When C₁₄H₁₇FN₂O₂S (P2₁) is calculated with r2SCAN+rVV10, the average atomic basin volume of carbon from Bader analysis is 9.3 Å3, the average atomic basin volume of hydrogen from Bader analysis is 6.5 Å3, the average atomic basin volume of oxygen from Bader analysis is 18.1 Å3, the average atomic basin volume of nitrogen from Bader analysis is 12.3 Å3, the average atomic basin volume of sulfur from Bader analysis is 15.7 Å3 and the average atomic basin volume of fluorine from Bader analysis is 15.9 Å3.